First-principles data

## SrMg₂CuIn (I4mm)
vdW-DF2 results
remark: doubtful: it includes the strain energy of another functional's geometry
formation energy: -0.23 eV per atom

## MnAlSi (C2/c)
r²SCAN+rVV10 results
formation energy: -0.24 eV per atom

## Fe₂Ni₃Cu (P4/mmm)
N12 results
remark: doubtful: it includes the strain energy of another functional's geometry
formation energy: -0.01 eV per atom

## CrB₃ (R3̄m)
LDA results
remark: doubtful: it includes the strain energy of another functional's geometry
formation energy: -0.35 eV per atom

## LiInWF6 (C2/c)
r²SCAN+U results
formation energy: -2.61 eV per atom

## MnFeNiSi (F4̄3m)
r²SCAN results
formation energy: -0.36 eV per atom

## Sc₃Sb₂Bi (P6₃/mmc)
GGA-PBEsol results
formation energy: -0.90 eV per atom

## chalcopyrite CdGeP2 (I-42d)
r²SCAN results
formation energy: -0.17 eV per atom
observed: formation enthalpy = -97.2 kJ/mol

## C2H6S2 (P21/c)
r²SCAN+rVV10 results
formation energy: -0.14 eV per atom

## Zr₅SnSi₂ (I4/mcm)
r²SCAN results
formation energy: -0.80 eV per atom

## CsSbTe₂ (R3m)
HSE results
formation energy: -0.56 eV per atom

## HfSbSiSe6 (C2/m)
r²SCAN+rVV10 results
formation energy: -0.72 eV per atom